Rh3Y2Sb in P63/mmc was studied in r2SCAN, where its CIELAB lightness equals 81, its CIELAB a* equals -3, its CIELAB b* equals 4 and its chroma in the CIE L*a*b* colour space equals 5.

Within r2SCAN, GaPtMo3N in P213 is found to have an absorptive part of the interband relative permittivity at 3 eV of 19 and an absorptive part of the interband relative permittivity at 5 eV of 13.

MnScAsO in P4/nmm was studied in r2SCAN (remark: without LO-TO splitting), where its highest phonon wavenumber at q = 0 (without LO–TO splitting) equals 514 cm-1.

Within r2SCAN+rVV10, GdFeO3-type VYO3(201) (remark: may be polar) is found to have a surface energy per unit area of 1.8 J/m².

Within MS-PBEl, V5Cr in Cmmm is found to have a calculated bandgap of 0.0 eV.

BiLuO3 in C2/c was studied in r2SCAN, where its principal EFG component Vzz at the Bi site equals -51.0 ×10²¹ V/m², its η of the EFG at Bi equals 0.45, its unsigned quadrupole coupling constant (QCC) of Bi equals 521 MHz and its highest Bi NQR frequency equals 85.4 MHz.

Interstitial bismuth in rhombohedral AlBiO3 was studied in r2SCAN with HSE06 band edges (remark: further charges may be stable), where its (3+/1+) CTL above the VBM equals 3.10 eV, its (3+/1+) CTL below the CBM equals 1.04 eV, its (1+/1-) CTL above the VBM equals 3.51 eV and its (1+/1-) CTL below the CBM equals 0.63 eV.

KMnCl3 in Pm-3m (-3% biaxial strain in the (111) plane) was studied in HISS, where its highest spin moment of any atom equals 4.587 μ_B, its ΔE vs. the undeformed cell equals 9.141 meV atom⁻¹ and its mean biaxial stress (tension positive) equals -1.976 GPa. When unstrained KMnCl3 (orthorhombic, Pnma) is measured, the ordered moment is 3.78 μB (for Mn, 1.4 K).